AsGa3PSb in Imm2 was studied in PBE, where its unit-cell volume equals 298.8 Å³ and its number of formula units Z equals 2. Within LDA, CdZnSSe in Amm2 is found to have a unit cell volume of 157.4 Å³ and a number of formula units Z of 2. Within Hartree-Fock+SOC, PTa in I41md is found to have a cell volume (Z = 4) of 131.1 Å³. Within PBEsol0, Cl6Cs2Th in Fm-3m is found to have a volume of the unit cell (Z = 4) of 1223 Å³. Within SevenNet-0 (machine-learned potential), As2SiTa3Zr3 in P-62m is found to have a volume of the conventional unit cell of 165.9 Å³, a number of atoms in the cell of 9 and a volume per atom of 18.43 Å³. As3S4Si3W2 in P-6 was studied in r²SCAN+D4, where its unit-cell volume equals 512.4 Å³ and its number of formula units Z equals 2. Cu2LaSb2Zr in P-3m1 was studied in PBEsol, where its conventional cell volume (Z = 1) equals 126.6 Å³ and its volume per atom equals 21.10 Å³. GeYZn11 in C2/m was studied in r²SCAN, where its unit cell volume equals 404.3 Å³ and its number of atoms in the cell equals 26. Within PET-OMAD-S (machine-learned potential), CdS in P3121 is found to have a unit cell volume of 131.3 Å³ and a number of formula units Z of 3. Within PBE, Lu2ScIn9 in P-3m1 is found to have a volume of the conventional unit cell of 290.3 Å³, a number of formula units Z of 1 and a volume per atom of 24.19 Å³. Within r²SCAN, Gd2Co5B4 in Fmmm is found to have a conventional cell volume (44 atoms) of 499.0 Å³. Within r²SCAN, AcNiSi2 in Cmcm is found to have a volume of the unit cell (16 atoms) of 310.2 Å³. C6Mo2Si3Ta in P3m1 was studied in PBEsol, where its conventional cell volume equals 139.9 Å³, its number of formula units Z equals 1 and its volume per atom equals 11.66 Å³. Within r²SCAN+D3(BJ)-ATM, Ga2ScZn4 in P2/m is found to have a unit cell volume (7 atoms) of 111.1 Å³. Within BEEF-vdW, HfSeTe in P-3m1 is found to have a unit cell volume (6 atoms) of 180.3 Å³ and a volume per atom of 30.05 Å³. Ti2MnCoIr2Ga2 in P-4m2 was studied in r²SCAN, where its volume of the unit cell equals 111.7 Å³, its number of atoms in the cell equals 8 and its volume per atom equals 13.96 Å³. Within r²SCAN, Ge2O8SiZr in Cmmm is found to have a volume of the unit cell (24 atoms) of 235.2 Å³. Within optB88-vdW, KLiSnS2 in C2/m is found to have a volume of the unit cell of 536.0 Å³ and a number of atoms in the cell of 20. GaInLi2Se2Te2 in Aem2 was studied in PET-OMAD-S+D3(BJ) (machine-learned potential), where its conventional cell volume equals 836.5 Å³ and its number of formula units Z equals 4. In3GaPSb3 in Amm2 was studied in PBEsol, where its unit cell volume equals 490.9 Å³, its number of formula units Z equals 2 and its volume per atom equals 30.68 Å³. AgNa2O2Rb in Pnnm was studied in vdW-DF3-opt2, where its cell volume equals 226.8 Å³ and its number of formula units Z equals 2. SSeTe2V2 in R3m was studied in rVV10, where its cell volume V (hexagonal axes) equals 406.3 Å³, its number of formula units Z equals 3 and its volume per atom equals 22.57 Å³. CdZnSeTe in P3m1 was studied in PBEsol, where its unit cell volume (4 atoms) equals 112.3 Å³. Hg3SSe3Te2Zn3 in Cm was studied in r²SCAN, where its unit-cell volume equals 656.2 Å³, its number of formula units Z equals 2 and its volume per atom equals 27.34 Å³. Within PBEsol, CoFe2MnNi4 in Pmmm is found to have a volume of the unit cell of 87.40 Å³, a number of formula units Z of 1 and a volume per atom of 10.92 Å³. Ag3Ru4 in R-3m was studied in PET-MAD-S 1.6 (machine-learned potential), where its unit cell volume (hexagonal axes, 21 atoms) equals 315.8 Å³. HfPd2Zr3 in P4mm was studied in r²SCAN, where its volume of the unit cell equals 119.0 Å³ and its number of formula units Z equals 1. Within r²SCAN, MgSSe2Zn2 in Cm is found to have a unit cell volume (Z = 2) of 272.5 Å³ and a volume per atom of 22.71 Å³. Cd2LaS3 in P-3m1 was studied in r²SCAN+SOC, where its unit-cell volume (Z = 1) equals 134.7 Å³. AgAs2In3Te2 in P-4m2 was studied in PET-OMat-S (machine-learned potential), where its unit cell volume (Z = 1) equals 257.9 Å³ and its volume per atom equals 32.24 Å³. Within r²SCAN, Ti5Zn3 in P4/mmm is found to have a cell volume (Z = 1) of 127.4 Å³ and a volume per atom of 15.92 Å³. Lu2S in P4/nmm was studied in SG4, where its volume of the unit cell (6 atoms) equals 135.6 Å³.